According to r2SCAN, ZrHf3C4 (space group Pmmm) (on the lattice of ZrTa3C4) has a mean distance to the nearest neighbour of 2.255 Å and a mean distance from the Hf site to its 6 nearest neighbours of 2.258 Å. At the PBE level, TmPd4In3 (space group R-3m, rhombohedral) (remark: 4f moments left out) shows a net magnetic moment of 0.00 μB per atom. At the r²SCAN+rVV10 level, Fr4TlIBr4 (space group R3m, rhombohedral) shows a computed band gap of 4.06 eV. At the a calculation of effective masses (r²SCAN on HSE06's structure, without spin-orbit coupling) level, KCuO (space group Cmcm) shows a hole mass in the lightest direction of 0.34 mₑ and a holes' distance to the next band at their edge of 0.30 eV. In the lab, AgCl (Fm-3m) at ambient pressure shows an electron mass of 0.43 m_e (polaron mass, cyclotron resonance). According to LDA, NaCl-type silver(I) chloride (under an applied pressure of 4 GPa) has a mean electron effective mass of 0.25 electron masses. At the r2SCAN level, LiVN2 (space group Pna21, orthorhombic) shows a density of 3.18 g/cm³ and a cohesive energy of 4.97 eV/atom. At the r2SCAN level, Y3Mn3In2Ga (space group P-62m) shows a formation energy of -0.42 eV per atom. According to PBEsol, Ru-site Co (Co(Ru)) (8-fold site) in Hf3Ru2 (space group P-3, trigonal) (1 out of 12) has a density of states within about 0.4 eV of the Fermi level of 0.875 states/eV per atom. At the r²SCAN+rVV10 level, LuWN3 (space group Pna21, orthorhombic) shows a lowest optical vibration at Γ of 67 cm⁻¹ and a highest vibration at Γ, with the longitudinal shift of 967 cm⁻¹. According to r2SCAN, Hg2P2Se6 (space group R-3, rhombohedral) has a mean electron effective mass of 0.19 electron masses. According to r²SCAN+rVV10, TlGe3AsSe5 (space group P1) has a density of 5.55 g/cm³, an energy above competing phases of 44 meV/atom and a cohesive energy of 3.38 eV/atom. At the PET-OMat-S (machine-learned potential) level, ZrAl3 (zirconium trialuminide) (space group Pm-3m, cubic) (keeping the ZrIr3 lattice) shows a bulk modulus of 128 GPa.